Hf4Mn2Fe3Co3 (#166) | MACE-MPA-0 (machine-learned potential) | Debye temperature from elastic constants: 334.0 K
InGa4P5 (#8) | GFN1-xTB (tight binding) | Debye temperature from elastic constants: 357.4 K